Calculated properties

We ran DFT-HSE06 on tetragonal O5Sc2Sr2 [P4/mmm] and found that its E_f is -3.28 eV atom⁻¹.
We ran r2SCAN with HSE06 band edges on Be vacancy in BeSiAsP [I212121] (remark: further charges may be stable) and found that its (0/2+) CTL above the VBM is 0.20 eV, its (0/2+) CTL below the CBM is 1.32 eV, its acceptor ionization energy (-/0) is 0.34 eV, its (-/0) CTL below the CBM is 1.19 eV, its (2-/-) CTL above the VBM is 0.75 eV and its (2-/-) CTL below the CBM is 0.78 eV.
We ran r2SCAN+rVV10 on cubic Cu4Te4Ti [P-43m] and found that its theoretical density is 6.40 g/cm³, its E_compound − E_competing phases is 30 meV atom⁻¹ and its cohesive energy per atom is 3.81 eV atom⁻¹.
When orthorhombic AuCuPtZn [Pmmm] is calculated with DFT-r2SCAN, the 450 nm reflectance is 56 %, the 550 nm reflectance is 61 %, the 633 nm reflectance is 63 % and the 650 nm reflectance is 64 %.
We ran rVV10 on rhombohedral Cd3S4Sb2Te2 [R-3m] and found that its wavenumber of the lowest-lying optical phonon at the Brillouin zone centre (negative if imaginary) is 23.81 cm⁻¹.
We ran DFT-r2SCAN on trigonal LaO6SbSn [P312] (at 600 kelvin) and found that its cubic-to-harmonic force ratio in percent at classical thermal displacements is 20, its four-phonon scattering as a percentage of all scattering of heat-carrying phonons is 8 and its percent of lattice heat conduction due to interband phonon tunneling is 8.
When monoclinic MgS4Zr2 [P2/m] is calculated with DFT-r2SCAN, the real part of the dielectric function at 633 nm is 3.1 and the ε_2 at 633 nm is 0.71.
When rhombohedral In2MoS2 [R-3m] is calculated with vdW-DF-cx, the E_f is -0.55 eV atom⁻¹.
When monoclinic NaO7V3 [C2] is calculated with DFT-HSE06, the magnitude of the largest V magnetic moment within atomic spheres is 1.49 μB.
When monoclinic F8RhTl2 [C2/m] is calculated with DFT-r2SCAN, the Rh–F nearest-neighbor distance is 1.95 angstrom and the Tl–F nearest-neighbor distance is 2.23 angstrom.
We ran DFT-r2SCAN on rhombohedral B4O12Sc3Sr(11-20) [R32] (terminated by 4 O over 2 Sc) and found that its vacuum work function is 6.56 eV.
We ran DFT-r2SCAN on cubic Fe4ScZr [F-43m] and found that its theoretical density is 6.76 g/cm³, its E_compound − E_competing phases is -11 meV atom⁻¹, its cohesive energy per atom is 4.94 eV atom⁻¹ and its Fermi-level density of states is 0.34 per eV per atom.
We ran DFT-r2SCAN on stenonite (AlCF5O3Sr2) (at 300 kelvin) and found that its lattice component of thermal conductivity (κ_l) is 1.7 W m-1 K-1, its κ_lat without phonon-isotope scattering is 1.7 W m-1 K-1, its κ_L at 100 nm grain size is 1.4 W m-1 K-1, its lattice contribution to the thermal diffusivity is 0.69 mm²/s, its constant-volume heat capacity is 2.40 MJ/(m³ K) and its heat-capacity-weighted anharmonic phonon linewidth as a percentage of frequency is 3.9.
When ZnIn2GaSn2 [Ibam] is calculated with DFT-r2SCAN, the density of states at the Fermi level is 0.44 per eV per atom.
We ran DFT-r2SCAN on tetragonal B2FeMn2 [P4/mbm] and found that its average volume per atom is 8.9 Å³ per atom.
We ran r2SCAN shifted to the HSE06 gap on orthorhombic Cu2S3Si [Cmc2_1] and found that its calculated absorption onset energy minus bandgap is 0.41 eV, its energy at which direct absorption first reaches 10 per micrometre is 3.17 eV, its direct absorption coefficient at 589 nm is 0.00 per μm and its ideal solar cell efficiency η (thickness L = 0.5 μm, direct absorption) is 6.8 %.
When Sr4Pd3Pt [Pmm2] is calculated with DFT-r2SCAN, the density of states at the Fermi level is 0.22 per eV per atom.
When rhombohedral tellurium disulfide [R-3m] is calculated with DFT (LDA), the wavenumber of the lowest-lying optical phonon at the Brillouin zone centre (negative if imaginary) is 108.8 cm⁻¹.
When Ga4Te3Se [P3m1] (+1.5% shear strain between [0001] and [11-20]) is calculated with HSE06+D3, the calculated band gap is 1.10 eV.
We ran HSE06+SOC on negative charge carriers (e⁻) in monoclinic CuHgInTe3 [Cm] and found that its maximum power factor divided by relaxation time at 300 K is 0.74 ×10¹⁰ W/(m K² s), its maximum power factor divided by relaxation time at 600 K is 4.4 ×10¹⁰ W/(m K² s) and its maximum power factor divided by relaxation time at 900 K is 15 ×10¹⁰ W/(m K² s).
We ran DFT-r2SCAN on hexagonal Mg5Pd2 [P6_3/mmc] and found that its 11 component of the elastic stiffness tensor in Voigt notation is 95.7 GPa, its 12 component of the elastic stiffness tensor in Voigt notation is 48.9 GPa, its 13 component of the elastic stiffness tensor in Voigt notation is 52.4 GPa, its 33 component of the elastic stiffness tensor in Voigt notation is 108 GPa and its 44 component of the elastic stiffness tensor in Voigt notation is 32.7 GPa.
When orthorhombic Ir3Sc2Zr [Cmmm] is calculated with DFT-r2SCAN, the hyperbolic window width is 0.00 eV and the mean imaginary part of the interband dielectric function from 800 to 2500 nm is 30.
We ran DFT-r2SCAN on rhombohedral InIrSe3 [R-3] and found that its m_h (∥ ab) is 1.0 mₑ and its hole effective mass along c is 1.2 mₑ.
We ran DFT-r2SCAN on tetragonal CuSb7Zr4 [P4bm] and found that its Zr 4d partial density of states at the Fermi level per eV per Zr atom is 0.75, its Cu 3d partial density of states at the Fermi level per eV per Cu atom is 0.090, its Sb 5s partial density of states at the Fermi level per eV per Sb atom is 0.016 and its Sb 5p partial density of states at the Fermi level per eV per Sb atom is 0.19.